r2SCAN+U gives LaCoB3O7 in Cmme (at 600 K) a phonon thermal conductivity in the a direction inside one 100 nm grain of 4.9 W/(m·K), a lattice thermal conductivity κ_L of an individual 100 nm crystallite along the b axis of 5.6 W/(m·K) and a κ_L ∥ c (within one 100 nm grain) of 3.2 W/(m·K).

r2SCAN meta-GGA gives monoclinic Cu2CdSiSe2S2 in C2 (at T = 300 K) a phonon thermal conductivity in the a direction inside one 100 nm grain of 1.4 W/(m·K), a lattice thermal conductivity κ_L of an individual 100 nm crystallite along the b axis of 1.6 W/(m·K) and a κ_L ∥ c (within one 100 nm grain) of 1.7 W/(m·K).

r2SCAN meta-GGA gives monoclinic Ba3CuPtO6 in C2/c (at T = 300 K) a phonon thermal conductivity in the a direction inside one 100 nm grain of 3.7 W/(m·K), a lattice thermal conductivity κ_L of an individual 100 nm crystallite along the b axis of 2.3 W/(m·K) and a κ_L ∥ c (within one 100 nm grain) of 3.7 W/(m·K).

r2SCAN+rVV10 gives rhombohedral CdGaSbS in R3m (at T = 600 K) a phonon thermal conductivity in the a direction inside one 100 nm grain of 3.1 W/(m·K), a lattice thermal conductivity κ_L of an individual 100 nm crystallite along the b axis of 3.1 W/(m·K) and a κ_L ∥ c (within one 100 nm grain) of 2.3 W/(m·K).

r2SCAN+U predicts that monoclinic Mn3Cr3O8 in C2/m (at T = 600 K) has a phonon thermal conductivity in the a direction inside one 100 nm grain of 6.2 W/(m·K), a lattice thermal conductivity κ_L of an individual 100 nm crystallite along the b axis of 6.7 W/(m·K) and a κ_L ∥ c (within one 100 nm grain) of 6.8 W/(m·K).

r2SCAN+U gives sarcopside-type Ni3(PO4)2 (at T = 600 K) a phonon thermal conductivity in the a direction inside one 100 nm grain of 2.8 W/(m·K), a lattice thermal conductivity κ_L of an individual 100 nm crystallite along the b axis of 3.9 W/(m·K) and a κ_L ∥ c (within one 100 nm grain) of 3.1 W/(m·K).

r2SCAN meta-GGA predicts that monoclinic Sr2PtTiO6 in P21/c (at T = 300 K) has a phonon thermal conductivity in the a direction inside one 100 nm grain of 3.2 W/(m·K), a lattice thermal conductivity κ_L of an individual 100 nm crystallite along the b axis of 3.3 W/(m·K) and a κ_L ∥ c (within one 100 nm grain) of 2.8 W/(m·K).

r2SCAN meta-GGA predicts that MnAl2SeS3 in P1 (at 600 K) has a phonon thermal conductivity in the a direction inside one 100 nm grain of 2.3 W/(m·K), a lattice thermal conductivity κ_L of an individual 100 nm crystallite along the b axis of 2.4 W/(m·K) and a κ_L ∥ c (within one 100 nm grain) of 2.8 W/(m·K).

r2SCAN+U predicts that monoclinic SrW2O6 in C2/m (at T = 600 K) has a phonon thermal conductivity in the a direction inside one 100 nm grain of 2.3 W/(m·K), a lattice thermal conductivity κ_L of an individual 100 nm crystallite along the b axis of 2.6 W/(m·K) and a κ_L ∥ c (within one 100 nm grain) of 1.3 W/(m·K).

r2SCAN meta-GGA predicts that trigonal La6MnSn2S14 in P3 (at T = 300 K) has a phonon thermal conductivity in the a direction inside one 100 nm grain of 0.90 W/(m·K), a lattice thermal conductivity κ_L of an individual 100 nm crystallite along the b axis of 0.90 W/(m·K) and a κ_L ∥ c (within one 100 nm grain) of 1.1 W/(m·K).

r2SCAN+U gives rhombohedral Ca3ZnMnO6 in R-3c (at T = 600 K) a phonon thermal conductivity in the a direction inside one 100 nm grain of 1.7 W/(m·K), a lattice thermal conductivity κ_L of an individual 100 nm crystallite along the b axis of 1.7 W/(m·K) and a κ_L ∥ c (within one 100 nm grain) of 2.8 W/(m·K).

r2SCAN meta-GGA gives monoclinic CuMg(SeO4)2 in P21/c (at T = 300 K) a phonon thermal conductivity in the a direction inside one 100 nm grain of 3.0 W/(m·K), a lattice thermal conductivity κ_L of an individual 100 nm crystallite along the b axis of 3.1 W/(m·K) and a κ_L ∥ c (within one 100 nm grain) of 3.6 W/(m·K).